1L MoSe$_2$ with an amorphous ZrO$_2$ overlayer by r²SCAN (remark: a learned potential made the glass; this method failed its lab check) => ρ (insulator) 5.262 g/cc, high-frequency dielectric constant of the insulator 4.525